Calculated properties

1. SiTe in Cmc2<sub>1</sub>, #36, calculated at 300 K: r2SCAN+rVV10 median group velocity of heat-carrying phonons along the direction of highest thermal conductivity 1.8 km/s, τ<sub>median</sub> of heat carriers along the axis of largest κ 11 ps
2. AgSb(PO<sub>4</sub>)<sub>2</sub> in P-3, #147, holes: r2SCAN with spin–orbit coupling peak τ-scaled power factor σS²/τ at 300 K 5.9 ×10¹⁰ W/(m K² s), peak τ-scaled power factor σS²/τ at 600 K 13 ×10¹⁰ W/(m K² s), peak τ-scaled power factor σS²/τ at 900 K 17 ×10¹⁰ W/(m K² s)
3. FrCa(CO3)F in P-62m: r2SCAN basal-plane hole effective mass 6.3 m_e, hole eff. mass (c direction) 14 m_e
4. MgRhP in Pnma, (101) surface: r2SCAN specific surface energy 1.09 J m-2
5. CsTi(SO<sub>4</sub>)<sub>2</sub> in P-1, #2: r2SCAN+U opposite-spin valence band edge below the VBM 2.37 eV, E<sub>CBM</sub>(opposite spin) − E<sub>CBM</sub> 0.63 eV
6. AgIn<sub>3</sub>Se<sub>5</sub> in P1, #1: r2SCAN+rVV10 elastic constant C<sub>24</sub> -5.8 GPa, elastic constant C<sub>25</sub> 0.0 GPa, elastic constant C<sub>26</sub> -0.5 GPa, elastic constant C<sub>34</sub> 6.0 GPa, elastic constant C<sub>35</sub> 2.5 GPa, elastic constant C<sub>36</sub> 0.6 GPa
7. Ti<sub>4</sub>Nb<sub>4</sub>Ru in Fmmm, #69: r2SCAN mean Bader effective charge Q<sub>B</sub> of Ti 0.90 e, mean Bader effective charge Q<sub>B</sub> of Nb -0.35 e, mean Bader effective charge Q<sub>B</sub> of Ru -2.22 e
8. Mg3Hf2TiN6 in C2/m: HSE06 with spin–orbit coupling intrinsic charge-carrier density (n<sub>i</sub>, 900 K) 2.3e+15 cm⁻³
9. Cs3ScU2Te6 in C2/m: r2SCAN+rVV10 mean atomic volume 39.4 Å³ per atom
10. AcRh3O6 in C2/m: r2SCAN mean atomic volume 13.9 Å³ per atom
11. Nb<sub>5</sub>Ru in C2/m, #12, Ta dopant on a Nb site (site 1 of 3), 1 of 20 replaced: SG4 average DOS within approximately ±0.4 eV of the Fermi level 0.819 states/eV per atom
12. InSCl in P2<sub>1</sub>/c, #14: r2SCAN+rVV10 shear modulus 14 GPa, elastic modulus 37 GPa
13. ε-Bi<sub>2</sub>O<sub>3</sub>: r2SCAN ratio of bulk modulus to shear modulus 1.09, longitudinal sound velocity v<sub>L</sub> 2.69 km/s, transverse sound velocity 1.73 km/s, v<sub>m</sub> 1.90 km/s, Debye characteristic temperature 215 K, glass limit of κ<sub>lat</sub> 0.50 W m⁻¹ K⁻¹ [experiment: Bi2O3 (α, P21/c): Debye temperature = 316 K]
14. Pd(111) on SiO2(0001) (quartz structure): r2SCAN+rVV10 with HSE06 band edges barrier height Φ<sub>Bn</sub> 2.97 eV [experiment: Pd on SiO2 (amorphous): Schottky barrier for electrons = 4.2 eV (film)]
15. Hf<sub>3</sub>CoN in Cmcm, #63: r2SCAN with spin-orbit coupling, self-consistent MAE per unit volume K in r2SCAN with self-consistent spin-orbit coupling 0.277 MJ/m³, MAE per magnetic atom (r2SCAN, self-consistent) 0.133 meV
16. La<sub>2</sub>PdCu<sub>3</sub> in Pmm2, #25: r2SCAN number of electrons in occupied 5d states per La atom 2.2, E<sub>F</sub>-referenced center of mass of the occupied La 5d partial DOS -2.36 eV, number of electrons in occupied 4f states per La atom 0.2, E<sub>F</sub>-referenced center of mass of the occupied La 4f partial DOS -2.12 eV, number of electrons in occupied 4d states per Pd atom 9.3, E<sub>F</sub>-referenced center of mass of the occupied Pd 4d partial DOS -3.28 eV